DFT results

| crystal | symmetry | theory | result |
|---|---|---|---|
| Ti3ZrPb4O12 | I4mm, no. 107 | r2SCAN | combined compliance S11 + S12 (0 K) 7.40 1/TPa; elastic compliance constant s13 at T = 0 K -9.59 1/TPa; elastic compliance constant s33 at T = 0 K 42.8 1/TPa |
| orthorhombic perovskite InLaO3 | - | r2SCAN | elastic compliance constant s11 at T = 0 K 6.43 1/TPa; elastic compliance constant s22 at T = 0 K 7.10 1/TPa; elastic compliance constant s33 at T = 0 K 6.28 1/TPa; elastic compliance constant s12 at T = 0 K -2.31 1/TPa; elastic compliance constant s13 at T = 0 K -2.23 1/TPa; elastic compliance constant s23 at T = 0 K -2.13 1/TPa |
| LaNiSn2 | Cmcm | r2SCAN | elastic compliance constant s11 at T = 0 K 11.5 1/TPa; elastic compliance constant s22 at T = 0 K 13.0 1/TPa; elastic compliance constant s33 at T = 0 K 9.55 1/TPa; elastic compliance constant s12 at T = 0 K -5.01 1/TPa; elastic compliance constant s13 at T = 0 K -0.99 1/TPa; elastic compliance constant s23 at T = 0 K -4.78 1/TPa |
| Pd5Ba | P6/mmm, no. 191 | r2SCAN | combined compliance S11 + S12 (0 K) 7.10 1/TPa; elastic compliance constant s13 at T = 0 K -3.27 1/TPa; elastic compliance constant s33 at T = 0 K 8.18 1/TPa |
| PtNi3 | I4/mmm, no. 139 | r2SCAN | combined compliance S11 + S12 (0 K) 3.52 1/TPa; elastic compliance constant s13 at T = 0 K -1.99 1/TPa; elastic compliance constant s33 at T = 0 K 5.48 1/TPa |